Computed values

formula  space group  system  functional  remark  result  experiment
NdPdSb2  P4/nmm  -  r2SCAN  -  zz component of the Pd electric-field-gradient tensor in its principal axis system 3.02 ×10²¹ V/m²; EFG asymmetry (Pd) 0.00; absolute value of the nuclear quadrupole coupling constant of palladium 48.2 MHz; highest NQR transition frequency for Pd 14.5 MHz  -
C2/c CaAl4O7(110) on Fd-3m Ge(111)  -  -  r²SCAN+rVV10  -  work of separation 1.39 J/m²; closest atomic contact across the interface 1.90 Å; interface dipole -1.62 eV  -
Ba2NiAgN  P4/mmm  -  r2SCAN  -  average partial charge on barium by Bader partitioning 1.18 e; average partial charge on nickel by Bader partitioning 0.00 e; average partial charge on silver by Bader partitioning -0.94 e; average partial charge on nitrogen by Bader partitioning -1.42 e  -
SrMn2F6  P-31m  -  HSE06 with independent particles  -  constringence from HSE06 hybrid-functional bands 85.3; independent-particle optical dielectric constant from the HSE06 band structure 2.06; linear absorption coefficient at a wavelength of 193 nm from HSE06 hybrid-functional bands 1.11 per μm  -
Ho(OH)S  P21/m  -  r2SCAN  -  electron DOS effective mass 2.1 m_e; Nc at 300 K 7.6e+19 cm^-3; ΔE to next CB 0.66 eV; mh* 1.0 m_e; effective hole mass for density of states calculations 1.6 m_e; valence band effective density of states Nv at 300 K 5.2e+19 cm^-3  -
K3Ag2MgF9  P4/mmm  -  r2SCAN  -  formation energy -2.5 eV per atom  -
PrNdO2(CN2)  P3m1  -  r2SCAN  4f levels left out  calculated energy band gap 4.1 eV  -
BaAl2Te2Se2  Cccm  -  r²SCAN+rVV10  -  bulk modulus 28 GPa  -
RbCa(NH2)3  C2/c  -  r2SCAN  -  average partial charge on rubidium by Bader partitioning 0.84 e; average partial charge on calcium by Bader partitioning 1.58 e; average partial charge on nitrogen by Bader partitioning -1.37 e; average partial charge on hydrogen by Bader partitioning 0.28 e  -
open-framework Si (Si24)  Cmcm  N on Si's site, site 8f at 0 0.03 0.09  r²SCAN with HSE06 band edges  -  trap level Et − Ev (+/0) 0.65 eV; trap depth Ec − Et (+/0) 0.38 eV; trap level Et − Ev (0/-) 0.69 eV; trap depth Ec − Et (0/-) 0.34 eV  Si (Fd-3m): defect level below the conduction band 0.33 eV (for N, donor, off-center substitutional site), defect level below the conduction band 0.19 eV (for N, donor)
PdSnS  Pca21  T = 300 K  r2SCAN  -  a-axis lattice thermal conductivity 11 W m⁻¹ K⁻¹; phonon thermal conductivity along b 9.9 W m⁻¹ K⁻¹; lattice thermal conductivity κl in the c direction 13 W m⁻¹ K⁻¹  -
La3NiGaS7  P63  T = 600 K  r2SCAN  -  intragrain lattice thermal conductivity along a for a grain size of 100 nm 0.71 W m⁻¹ K⁻¹; lattice thermal conductivity κL of an individual 100 nm crystallite along the b axis 0.71 W m⁻¹ K⁻¹; lattice thermal conductivity along the c axis within a single 100 nm grain 1.1 W m⁻¹ K⁻¹  -
VRuIr6  P4/mmm  -  HSE06  -  density of states N(E) averaged over approximately EF ± 0.4 eV 0.640 states/eV per atom  -
TaVMo2B4  Amm2  -  r2SCAN  metallic, and in good metals electrons carry most of the heat  ratio of bulk modulus to shear modulus 1.43; longitudinal sound velocity 7.92 km/s; transverse acoustic velocity 4.77 km/s; average elastic wave velocity vm 5.27 km/s; Debye temp. 723 K; minimum phonon thermal conductivity 2.1 W m⁻¹ K⁻¹  -
La4Sb2AsTe  P2/m  -  r²SCAN+rVV10  -  La-5d N(EF) per eV per La atom 0.41; La-4f N(EF) per eV per La atom 0.062; Sb-5s N(EF) per eV per Sb atom 0.001; Sb-5p N(EF) per eV per Sb atom 0.073; As-4s N(EF) per eV per As atom 0.001; As-4p N(EF) per eV per As atom 0.061  -
SrSc2S4  Pnma  vacancy on the Sr sublattice, under the most favorable growth conditions for the defect  r²SCAN with HSE06 band edges  -  defect formation energy E^f for a mid-gap Fermi level 0.44 eV  -
K2BaBr6  P-1  -  r²SCAN+rVV10  -  zz component of the K electric-field-gradient tensor in its principal axis system 0.54 ×10²¹ V/m²; EFG asymmetry (K) 0.66; absolute value of the nuclear quadrupole coupling constant of potassium 0.794 MHz; highest NQR transition frequency for K 0.425 MHz; zz component of the Ba electric-field-gradient tensor in its principal axis system 8.79 ×10²¹ V/m²; EFG asymmetry (Ba) 0.59  -
CdIn4P4Se  R3m  Y at the Cd position  r²SCAN+rVV10 with HSE06 band edges  -  trap depth Ec − Et (+/0) 0.01 eV  -
Hf3Co3GeSi2  P-6  -  PET-OMat-S (machine-learned potential)  -  bulk modulus 173 GPa  -
ScRh4ZnGa2  P4/mmm  -  r2SCAN  -  C11 316 GPa; C12 121 GPa; C13 141 GPa; C33 304 GPa; C44 93.8 GPa; C66 87.0 GPa  -
InCoGaF6  C2  -  PET-OMat-S (machine-learned potential)  -  bulk modulus 37 GPa  -
ordered Rb1.5Na0.5MnCl4  P-3m1  -  r²SCAN+U+rVV10  -  shortest Mn–Cl distance 2.30 Å; shortest Na–Cl distance 2.69 Å; shortest Rb–Cl distance 3.10 Å  -
LuCoSn  Pnma  -  r2SCAN  -  Wad on MgO(001) (r2SCAN) 0.41 J/m²; r2SCAN interfacial energy with MgO(001) 1.85 J/m²; wetting ratio on MgO(001) (r2SCAN) 0.17  -
SrCa2SbN  P4/mmm  -  r2SCAN  -  rms displacement of N along c at 298 K 0.080 Å; u_rms of N perpendicular to c at 298 K 0.085 Å  -